[DFT-r2SCAN] Ag₃SbS₂Te₂ in C2, no. 5: cell volume (16 atoms) = 450.7 Å³
[DFT-PBEsol] La₂ZnAg₇ in Amm2, no. 38: unit cell volume = 430.1 Å³, number of formula units Z = 2, volume per atom = 21.50 Å³
[HSE12s] elemental lithium (Li) in Im3̄m, no. 229: volume of the conventional unit cell (2 atoms) = 41.83 Å³, volume per atom = 20.91 Å³
[DFT-PBEsol] Au3Hg2In3Te8 in P-4: cell volume = 529.5 Å³, number of formula units Z = 1
[r2SCAN+rVV10] Th3P4-type Th₃Sb₄: unit cell volume (Z = 4) = 836.4 Å³
[PET-OMAD-S (machine-learned potential)] In₃Ga₂NSb₄ in R3m, no. 160: unit cell volume (hexagonal axes) = 838.4 Å³, number of formula units Z = 3, volume per atom = 27.95 Å³
[MACE-MPA-0 (machine-learned potential)] In₅Sn₆ in C2/m, no. 12 (remark: doubtful: it relaxed to a cell whose proportions differ from the given one's by over 8%): volume of the conventional unit cell = 626.1 Å³, number of formula units Z = 2
[PET-MAD-S 1.6+D3(BJ) (machine-learned potential)] MgAlBF₈ in Cm, no. 8: cell volume = 276.8 Å³, number of atoms in the cell = 22, volume per atom = 12.58 Å³